First-principles data

| Crystal | Symmetry | Theory | Result |
|---|---|---|---|
| Ta$_{2}$Ge | #164 | MACE-MPA-0 (machine-learned potential) | unit cell volume 53.39 Å³; number of atoms in the cell 3 |
| Ba2ScBiO6 | Fm-3m | WC | unit cell volume (40 atoms) 583.2 Å³ |
| Ba$_{6}$Mo$_{5}$O$_{20}$(BO$_{3}$) | #2 | r2SCAN+U | unit cell volume 1189 Å³; number of atoms in the cell 70 |
| ordered Hg$_{0.25}$Zn$_{0.75}$S$_{0.5}$Te$_{0.5}$ | #160 | DFT-LDA | unit cell volume (hexagonal axes) 582.4 Å³; number of atoms in the cell 24; volume per atom 24.27 Å³ |
| Ca$_{3}$TiO$_{5}$ | #140 | r2SCAN+rVV10 | unit cell volume (36 atoms) 464.8 Å³ |
| V$_{3}$Si | #194 | DFT (PBEsol) | unit cell volume 102.5 Å³; number of formula units Z 2; volume per atom 12.81 Å³ |
| α-WB | I41/amd | MACE-MPA-0 (machine-learned potential) | unit cell volume (Z = 8) 167.5 Å³; volume per atom 10.47 Å³ |
| HfNbGe | #139 | DFT (PBEsol) | unit cell volume (Z = 4) 213.7 Å³ |
| MnIBr | #31 | r2SCAN meta-GGA | unit cell volume (Z = 2) 180.0 Å³ |
| U$_{2}$C$_{2}$S | #15 | r2SCAN meta-GGA | unit cell volume (20 atoms) 341.4 Å³; volume per atom 17.07 Å³ |
| Hf$_{2}$VWMn$_{4}$ | #166 | PET-OMat-S (machine-learned potential) | unit cell volume (hexagonal axes, 24 atoms) 338.0 Å³ |
| SiP | #160 | r2SCAN+D3(BJ) | unit cell volume (hexagonal axes) 243.0 Å³; number of formula units Z 6 |